Computed values

Rh(SO4)F [P-1] by r²SCAN with spin–orbit coupling (remark: The undoped crystal's own electrons and holes change the coefficient by 10 μV/K or more up to 10¹⁸ per cm³ at 900 K, and the second set's often at heavier doping and lower temperature too. Those values hang on the gap, and on giving electrons and holes the same relaxation time. r2SCAN usually makes a gap too narrow. HSE06 gives these bands a gap of 3.23 eV) → undoped thermopower at 900 K with ∇T along the direction of best electrical conduction -614 μV K⁻¹, thermoelectric power of the undoped crystal along its second-best conducting axis at 900 K 374 μV K⁻¹, intrinsic Seebeck coefficient along the least conductive principal axis at 900 K 268 μV K⁻¹
D022 VNi3 [I4/mmm], neutral V vacancy, V-rich by DFT-r2SCAN → ΔE_f 3.02 eV
KTl2AuO2 [Pnnm] by r²SCAN+rVV10 → formation energy -0.77 eV/atom
Y3Ag2Ga [P4/mmm] by DFT-r2SCAN → Bader volume averaged over Y sites 17.2 Å³, Bader volume averaged over Ag sites 30.0 Å³, Bader volume averaged over Ga sites 29.2 Å³
InOCl on PtO2 by HSE06 with r²SCAN's spin-orbit shift → computed band gap E_g of PtO2 3.43 eV, computed band gap E_g of InOCl 4.25 eV
BaAg2MnBr8 [P-1] by r²SCAN+U+rVV10 → formation energy -1.05 eV/atom
ZrTaGa [P4/nmm] by DFT-r2SCAN → smallest tantalum–tantalum separation d_min 2.75 angstrom, closest Ta–Ga contact distance 2.79 angstrom, closest Zr–Ga contact distance 2.82 angstrom
Sr3Ir2Ge2 [Pbcm] by DFT-r2SCAN → DOS at the Fermi level 0.41 per eV per atom
MgBe2As2 [P-3m1] by DFT-r2SCAN → B/G 1.56, v_l 6.15 km/s, v_t 3.61 km/s, mean sound velocity v_m 4.01 km/s, θ_D 475 K, minimum lattice contribution to the thermal conductivity 1.2 W m-1 K-1
α′-Ga2S3 [Cc], T = 300 K by DFT-r2SCAN → Λ_median of heat-carrying phonons 100 nm, median group velocity of heat-carrying phonons 2.4 km/s, τ_median of heat-conducting phonons 35 ps
PdAuAl2 [P4/mmm] by DFT-r2SCAN → V_zz(Pd) 1.13 ×10²¹ V/m², (V_xx − V_yy)/V_zz at the Pd site 0.00, Pd quadrupolar coupling constant C_Q (absolute value) 18.0 MHz, max. NQR freq. (Pd) 5.40 MHz, V_zz(Al) 0.05 ×10²¹ V/m², (V_xx − V_yy)/V_zz at the Al site 0.00
SrHfTe3 [C2] by r²SCAN+rVV10 → Bader volume averaged over Sr sites 20.3 Å³, Bader volume averaged over Hf sites 15.2 Å³, Bader volume averaged over Te sites 47.9 Å³
film of GaF3 (01-12) [R-3c] on TcP3 (100) [Pnma] by r²SCAN+rVV10 with HSE06 band edges → valence-band edge of GaF3 above that of TcP3 -5.35 eV, conduction-band edge of GaF3 above that of TcP3 1.46 eV
Cu2ZnSnSeTe3 [Cm], (001)-plane biaxial strain: +3%, cell clamped out of plane by DFT-r2SCAN → min. optical phonon freq. at Γ (imag. as negative) 57.25 cm-1
Cu2Cr3AsS8 [R-3m] by DFT-r2SCAN → bulk modulus K 94 GPa
Fm-3m TaN(100) on Fm-3m BaS(100) by r²SCAN+rVV10 → shortest interatomic distance across the interface 2.81 angstrom, interface dipole potential step ΔV 0.903 eV
C6H8N10O10 [P-1] by r²SCAN+rVV10 → second-order elastic constant C24 -0.1 GPa, second-order elastic constant C25 -6.0 GPa, second-order elastic constant C26 8.7 GPa, second-order elastic constant C34 -4.6 GPa, second-order elastic constant C35 -8.1 GPa, second-order elastic constant C36 4.4 GPa
Be2SeTe [I-42d], +0.75% (100) biaxial strain by B3PW91 → computed energy gap 3.38 eV
Heusler MnCo2Si, +3% (110) biaxial strain by DFT-r2SCAN (remark: without LO-TO splitting) → top zone-centre optical mode 340 cm-1
ScIr2In [P4/mmm] by DFT-r2SCAN → G 73.9 GPa, elastic modulus 196 GPa, lateral contraction ratio ν 0.33, mass per unit volume 13.7 g/cc, bulk modulus −V(∂P/∂V) 191 GPa, universal anisotropy 1.2
C11H16ClNO3 [P-1] by r²SCAN+rVV10 shifted to the HSE06 gap → refractive index n (λ → ∞) 1.79, electronic part of the relative permittivity (ε_el) 3.20, real refractive index (589 nm) 1.87, Δn(λ → ∞) 0.391, optical anisotropy Δn (589 nm) 0.473, Abbe number V_d 11
SrY5Mg6 [Immm] by DFT-r2SCAN (remark: metallic, and in good metals electrons carry most of the heat) → B/G 1.71, v_l 4.65 km/s, v_t 2.66 km/s, mean sound velocity v_m 2.96 km/s, θ_D 287 K, minimum lattice contribution to the thermal conductivity 0.59 W m-1 K-1
BaIrB [Cmce] by DFT-r2SCAN → λ at the reflectance dip 660 nm, dip reflectivity R_dip 41 %
ZnBi [P63/mmc] by r²SCAN+rVV10 → hyperbolic window width 0.00 eV, interband ε_2 averaged over 800–2500 nm 29
Nb2Ru5GaSi2 [P4/mbm] by DFT-r2SCAN → number of electrons in occupied 4d states per Nb atom 4.0, E_F-referenced center of mass of the occupied Nb 4d partial DOS -2.73 eV, number of electrons in occupied 4d states per Ru atom 7.4, E_F-referenced center of mass of the occupied Ru 4d partial DOS -3.05 eV, number of electrons in occupied 4s states per Ga atom 1.0, E_F-referenced center of mass of the occupied Ga 4s partial DOS -7.56 eV
Na2CuSb2 [C2/m] by r²SCAN+rVV10 → volume 24.1 Å3/atom
KReF6 [R-3m] by r²SCAN shifted to the HSE06 gap → refractive index n (λ → ∞) 1.57, electronic part of the relative permittivity (ε_el) 2.46, real refractive index (589 nm) 1.49, Δn(λ → ∞) 0.032, optical anisotropy Δn (589 nm) 0.223, energy at which direct absorption first reaches 1 per micrometre 1.96 eV
Ti2MoGa [P4/mmm] by DFT-r2SCAN → formation energy -0.41 eV/atom
Ca2Pt2Ag [Immm] by DFT-r2SCAN → second-order elastic constant C11 149 GPa, second-order elastic constant C12 99.1 GPa, second-order elastic constant C13 44.6 GPa, second-order elastic constant C22 135 GPa, second-order elastic constant C23 50.8 GPa, second-order elastic constant C33 120 GPa
LiTiPtIn [F-43m] by DFT-PBEsol → min. optical phonon freq. at Γ (imag. as negative) 160.9 cm-1, mean clamped-ion dielectric constant 21.38, mean long-wavelength refractive index 4.623, optical birefringence (extraordinary minus ordinary) 0.000
Ba2PdPt4Sb3 [P-4m2] by DFT-r2SCAN → N_5d(E_F) of Ba in states/(eV·Ba atom) 0.38, N_4d(E_F) of Pd in states/(eV·Pd atom) 0.66, N_5d(E_F) of Pt in states/(eV·Pt atom) 0.40, N_5s(E_F) of Sb in states/(eV·Sb atom) 0.046, N_5p(E_F) of Sb in states/(eV·Sb atom) 0.48
CrPt9Ga2 [P4/mmm] by DFT-r2SCAN → volume 14.9 Å3/atom